Calculated properties

formula, symmetry, system, theory, "mean in-plane stress, positive in tension [GPa]"
Ag₂AsS₃, Imm2, -4.5% (100) biaxial strain, DFT-PBEsol, -3.608